r2SCAN run on Sr2MnZrS5 in Cmc2_1 finished: absolute value of the nuclear quadrupole coupling constant of zirconium = 29.2 MHz, highest NQR transition frequency for Zr = 8.44 MHz
r2SCAN run on Sc2InAl in Pmmm finished: shear modulus of elasticity = 47.1 GPa, modulus of elasticity = 117 GPa, Poisson ratio = 0.25, volumetric mass density = 4.63 g/cm³, bulk modulus of elasticity = 76.6 GPa, universal anisotropy = 1.2
r2SCAN run on Pb4PtIr3O14 in C2/m finished: calculated band gap E_g = 0.00 eV
M06-SX run on Zn4SnSi3P8 in C2 (remark: doubtful: it includes the strain energy of another functional's geometry) finished: mixing energy relative to ZnSnP2 and ZnSiP2 in the I-42d structure = 12.61 meV per atom
r2SCAN run on HgZrTeO6 in P-31c finished: nearest-neighbour Te–O distance = 1.93 Å, nearest-neighbour Zr–O distance = 2.11 Å, nearest-neighbour Hg–O distance = 2.41 Å
r2SCAN run on NbW2Mo in Fm-3m finished: mean atoms-in-molecules (AIM) charge on Nb = 0.72 e, mean atoms-in-molecules (AIM) charge on W = -0.37 e, mean atoms-in-molecules (AIM) charge on Mo = 0.02 e
r²SCAN + spin-orbit coupling run on YbMg2Bi2 in P-3m1 (remark: The undoped crystal's own electrons and holes change the coefficient by 10 μV/K or more up to 10²¹ per cm³ at 300 K, up to 10²¹ at 600 K and up to 10²¹ at 900 K, and the second set's often at heavier doping and lower temperature too. Those values, of which some even have their sign reversed, hang on the overlap, and on giving electrons and holes the same relaxation time. r2SCAN can close a real gap; The holes are so heavy that they may hop rather than move in bands, which the calculation assumes) finished: ratio of a-axis electrical conductivity to relaxation time at room temperature without doping = 32 ×10¹⁸ per Ω m s, ratio of a-axis electrical conductivity to relaxation time at 600 K without doping = 67 ×10¹⁸ per Ω m s, ratio of a-axis electrical conductivity to relaxation time at 900 K without doping = 100 ×10¹⁸ per Ω m s, conductivity-to-relaxation-time ratio (undoped, c direction, 300 K) = 7.1 ×10¹⁸ per Ω m s, conductivity-to-relaxation-time ratio (undoped, c direction, 600 K) = 13 ×10¹⁸ per Ω m s, conductivity-to-relaxation-time ratio (undoped, c direction, 900 K) = 20 ×10¹⁸ per Ω m s
B3PW91 run on Rh4BiP3S4 in P1, P1 ordering, 42% unlike pairs (remark: doubtful: it includes the strain energy of another functional's geometry) finished: total-energy difference E − E(ordered R3) = -9.755 meV per atom
r²SCAN+rVV10 run on Tl3CrU2S6 in C2/m finished: V/N = 25.0 Å3/atom
r²SCAN+U run on Mn3Cr3O8 in C2/m finished: elastic modulus c46 = 16.2 GPa
r2SCAN run on Pt5Cu2In in Pbam finished: E_form = -0.26 eV per atom
r²SCAN+rVV10 run on I-42m Cu2HgSiTe4(001) on Fm-3m Mg2Ge(110) finished: separation work = 0.70 J/m², shortest distance across the interface = 2.36 Å, interface dipole barrier = 0.29 eV